We ran r2SCAN on GaVZn in P6$_{3}$/mmc, hexagonal (remark: doubtful) and found that its volume is 14.3 Å³/atom. We ran r2SCAN on MgLaPd2Si in I-4m2 and found that its formation energy is -0.74 eV/atom. When Bi<sub>3</sub>AlCa<sub>3</sub> in #64 is calculated with r²SCAN+rVV10, the nearest neighbours (Al–Bi) is 2.73 Å, the nearest neighbours (Ca–Al) is 3.17 Å and the nearest neighbours (Ca–Bi) is 3.20 Å. We ran r²SCAN+rVV10 on iridium-193 Mössbauer spectra of Ba$_{5}$Br$_{5}$Ir in C2/m, monoclinic and found that its isomer shift against Ir metal (Ir) is 2.86 mm/s. We ran revTPSS on Pb$_{3}$SeTe$_{2}$ in I4/mmm, tetragonal and found that its computed smallest direct gap is 0.489 eV. We ran r2SCAN on AlIn$_{3}$ in R-3m, rhombohedral and found that its plasma frequency is 9.51 eV, its rms Fermi velocity is 13.6 ×10⁵ m/s, its resistivity times mean free path is 7.77 ×10⁻¹⁶ Ω m², its lowest plasma frequency is 8.65 eV, its highest plasma frequency is 9.91 eV and its resistivity times mean free path along best axis is 7.28 ×10⁻¹⁶ Ω m². We ran r²SCAN+U+rVV10 on La$_{2}$MgNiO$_{6}$ in R-3, rhombohedral and found that its magnetic moment is 0.00 μB/atom. We ran r²SCAN+SOC on electrons in CuAlSnSe4 in I-4 (remark: The undoped crystal's own electrons and holes change the coefficient by 10 μV/K or more up to 10¹⁸ per cm³ at 900 K, and the second set's often at heavier doping and lower temperature too. Those values hang on the gap, and on giving electrons and holes the same relaxation time. r2SCAN usually makes a gap too narrow. HSE06 gives these bands a gap of 1.52 eV) and found that its highest power factor over relaxation time (300 K) is 7.0 ×10¹⁰ W/(m K² s), its highest power factor over relaxation time (600 K) is 21 ×10¹⁰ W/(m K² s) and its highest power factor over relaxation time (900 K) is 36 ×10¹⁰ W/(m K² s). When As$_{2}$Cs$_{2}$Ni in P2$_{1}$/c, monoclinic is calculated with r2SCAN, the magnetic moment is 0.07 μB/atom. We ran PBEsol on CsSbTe in P2$_{1}$/m, monoclinic and found that its magnetic moment is 0.00 μB/atom. We ran r²SCAN+U+rVV10 on Cl$_{5}$FRb$_{2}$V in I4mm, tetragonal and found that its field gradient Vzz (Rb) is 1.60 ×10²¹ V/m², its field gradient's asymmetry (Rb) is 0.68, its quadrupole coupling size (Rb) is 5.15 MHz, its highest NQR line (Rb) is 2.77 MHz, its field gradient Vzz (V) is 4.21 ×10²¹ V/m² and its field gradient's asymmetry (V) is 0.00. We ran r²SCAN+U on tetragonal BiCoO3 in P4mm and found that its hole mass (in the ab plane) is 0.95 m_e and its hole mass (along c) is 5.2 m_e.